Cu5SnO4(BO3)2 in P21/c was studied in r2SCAN meta-GGA, where its effective mass of electrons equals 2.00 m0.

Rb2CuMnS4 in Fddd was studied in r²SCAN+rVV10, where its effective mass of electrons equals 1.10 m0.

Within r²SCAN+rVV10, Cs2NaTbCl6 in Fm-3m is found to have an effective mass of electrons of 1.60 m0.

CuMg2Nb2O8 in C2/c was studied in r2SCAN meta-GGA, where its effective mass of electrons equals 3.90 m0.

Within r2SCAN meta-GGA, ordered Cd0.5Zn0.5S0.5Se0.5 in R3m (sheared by +1.12% between the [1-100] and [0001] axes) is found to have an effective mass of electrons of 0.14 m0.

C8H26Al2N4 in P-1 (at 1.5 GPa) was studied in r²SCAN+D4, where its effective mass of electrons equals 1.07 m0.

Within r²SCAN+rVV10, IO3 in P-1 is found to have an effective mass of electrons of 0.71 m0.

Within r2SCAN meta-GGA, Tm3CuO6 in P-1 is found to have an effective mass of electrons of 2.10 m0.

half-Heusler TiPtGe in F-43m (uniaxial ε_[110] = +1.5%, ε_⊥ = 0) was studied in TASK (remark: doubtful), where its effective mass of electrons equals 0.60 m0.

Within r2SCAN meta-GGA, ordered Na0.25Li0.75ZnF3 in Im-3 is found to have an effective mass of electrons of 0.55 m0.

Within r²SCAN+rVV10, C13H14FeO5 in P-1 is found to have an effective mass of electrons of 9.30 m0.

CsRbK2OI2 in I4mm was studied in r²SCAN+rVV10, where its effective mass of electrons equals 0.37 m0.

ZrGeO4 (zirconium orthogermanate) in Cmmm was studied in AM05, where its effective mass of electrons equals 0.38 m0.

K2PdS2 in Pbam was studied in LDA (VWN), where its effective mass of electrons equals 0.75 m0.

MgGaBi in F-43m was studied in r²SCAN+rVV10, where its effective mass of electrons equals 0.15 m0.

SrSb2S4 in Cc was studied in r²SCAN+rVV10, where its effective mass of electrons equals 0.86 m0.

AlB12H12 in P-1 was studied in r²SCAN+rVV10, where its effective mass of electrons equals 6.80 m0.

Within r2SCAN meta-GGA, LiTaO3 (lithium metatantalate) in Pnma is found to have an effective mass of electrons of 0.71 m0.

Experimentally, SiO2 (amorphous) has an electron mass of 0.5 m_e (film, tunnelling effective mass, thermally grown thin oxide, Fowler-Nordheim tunnelling). SiO2 (silicon dioxide) in P6322 was studied in TM, where its effective mass of electrons equals 0.58 m0.

BaSrHfS4 in Cmmm (+0.5% (001) biaxial strain) was studied in r²SCAN+SOC (remark: doubtful), where its effective mass of electrons equals 0.27 m0.

Within r²SCAN+U+rVV10, Mn(NH3)2Cl2 in C2/m is found to have an effective mass of electrons of 0.42 m0.

Within r2SCAN meta-GGA, Ag2POF5 in Imm2 is found to have an effective mass of electrons of 0.58 m0.

Within r²SCAN+rVV10, LiInAl2Cl8 in P-3m1 is found to have an effective mass of electrons of 3.00 m0.

Rb2Li2NpSe4 in C2/m was studied in r²SCAN+rVV10, where its effective mass of electrons equals 6.70 m0.